Formula; Symmetry; System; Method; Remark; Result
Sr2AlSi2; C2/m; -; r²SCAN; -; mean imaginary part of the interband dielectric function from 800 to 2500 nm 16
SrNi2(AsO4)2; R-3; -; r2SCAN+U; -; net magnetic moment μ 0.0 μ_B/atom
junction between β-AlGaO₃ and β-In₀.₂₅Al₀.₇₅GaO₃, (010) orientation, at the in-plane lattice constant of β-AlGaO₃; -; -; a dielectric-dependent hybrid+SOC; this method failed a lab check: barrier for holes; valence-band offset (β-AlGaO3 minus β-In0.25Al0.75GaO3) -0.0868 eV
orthorhombic K₂GeAs₂; Ibam; for T = 300 K; r2SCAN+rVV10; -; "size of cubic forces relative to harmonic forces in per cent for classical thermal motion 22; percentage of the inverse lifetime of heat-carrying phonons due to four-phonon collisions 12; off-diagonal contribution to lattice thermal conductivity in percent 7"
triclinic HgSc(CO₃)₂; P1̄; -; r²SCAN; -; "elastic tensor component C11 194 GPa; elastic tensor component C12 65.8 GPa; elastic tensor component C13 66.3 GPa; elastic tensor component C22 206 GPa; elastic tensor component C23 36.1 GPa; elastic tensor component C33 83.6 GPa"
ScGa2RhO6; P21/m; -; HSE06; -; "computed min. direct gap 3.53 eV; computed fundamental gap including spin–orbit effects 3.40 eV"
tetragonal LiAgMnI₄; I4̄; -; r2SCAN+U+rVV10; -; net magnetic moment μ 0.7 μ_B/atom
NaTbO2; I41/amd; -; r²SCAN; -; mean atomic volume 14 Å^3/atom
P6/mmm YSi2(11-20) on F-43m GaAs(111)A, fit 3; -; -; r2SCAN+rVV10; -; shortest interfacial contact distance 2.58 Å
triclinic Ag₂AlGaS₃Te; P1; -; r²SCAN; -; "density ρ 4.751 g cm⁻³; average distance from each atom to its closest neighbor 2.384 Å; a 5.796 Å; length of lattice vector b 6.038 Å; c-axis length 6.687 Å; average distance from Al to its 3 nearest neighbors 2.269 Å"
trigonal YScPt₂Ga₂; P3̄m1; -; r²SCAN; -; "Eliashberg coupling constant λ 0.59; proportion of the total e-ph coupling strength λ carried by the three lowest-lying branches 52 %; critical temperature for superconductivity 1.2 K; anisotropic superconducting transition temperature 1.3 K; Tc (McMillan) 1.4 K; superconducting transition temperature from the Allen–Dynes formula 1.5 K"
monoclinic W₂V₂S₅Te₃; Pm; -; LDA; doubtful: it includes the strain energy of another functional's geometry; formation energy from the elements -0.7 eV per atom
orthorhombic zinc diselenite; Pbcn; -; r²SCAN; -; "ω_max 895 1/cm; phonon band centre 343 1/cm; ΘD from the first moment of the phonon DOS 658 K; largest gap in the vibrational density of states (VDOS) 94 1/cm; vibrational zero-point energy 63.8 meV atom⁻¹; cV(298 K) 0.510 J g⁻¹ K⁻¹"
V on diamond(111); -; -; r²SCAN; -; γ_int 1.69 J m-2
rhombohedral InF₃(112̄0) covered by rhombohedral Ni₃Se₂(101̄1); -; -; r2SCAN+rVV10; -; "shortest interfacial contact distance 1.96 Å; interface dipole potential step ΔV -1.43 eV"
trigonal Sr₃AlTi₂O₉; P3̄m1; -; r²SCAN; -; "imaginary part of the dielectric constant due to interband transitions at 0.5 eV 4.0; imaginary part of the dielectric constant due to interband transitions at 0.75 eV 0.90; imaginary part of the dielectric constant due to interband transitions at 1 eV 0.27; imaginary part of the dielectric constant due to interband transitions at 1.25 eV 0.08; imaginary part of the dielectric constant due to interband transitions at 1.5 eV 0.02; imaginary part of the dielectric constant due to interband transitions at 2 eV 0.02"
3C-SiC; F-43m; Ge on C's site; r2SCAN with HSE06 band edges; further charges may be stable; PL FWHM (300 K, electron capture, initial charge +1) 0.39 eV
orthorhombic Cs₂PdBi₂; Cmcm; -; r2SCAN+rVV10; -; "average vibrational frequency of the cesium atoms 52 1/cm; average vibrational frequency of the palladium atoms 103 1/cm; average vibrational frequency of the bismuth atoms 72 1/cm"
monoclinic MoSb₂S; C2/m; (401)-oriented surface, SbS termination above Mo; r²SCAN; -; "perpendicular relaxation of the outermost sulfur atoms away from the slab's central plane 0.03 Å; perpendicular relaxation of the outermost antimony atoms away from the slab's central plane 0.17 Å"
tetragonal Ga₂Te₅(100) covered by orthorhombic PtSi(101); -; -; r2SCAN+rVV10; -; "shortest interfacial contact distance 2.62 Å; interface dipole potential step ΔV -0.60 eV"
orthorhombic Y2TiO5; Pnma; Mg on Y's site, site 4c at 0.12 0.25 0.22, in the growth that favours it most; r2SCAN with HSE06 band edges; -; formation energy (EF = Eg/2) 0.99 eV
monoclinic Pb₅Bi₁₇O₂₃(PO₄)₅; Cm; -; r2SCAN+SOC; -; r2SCAN-calculated gap including spin-orbit effects 2.71 eV
tetragonal Sc₅Ge₂Bi; I4/mcm; -; r²SCAN; -; "intraband plasma frequency 1.69 eV; RMS Fermi velocity 1.82 ×10⁵ m/s; figure of merit ρ0λ 34.8 ×10⁻¹⁶ Ω m²; min. plasma freq. 1.68 eV; plasma frequency along the direction where it is highest 1.71 eV; resistivity × MFP along the best axis 33.2 ×10⁻¹⁶ Ω m²"
trigonal Sc₂CH₂; P3̄m1; -; r²SCAN; -; "reflection dip wavelength λ_dip 400 nm; reflectance at the dip 24 %"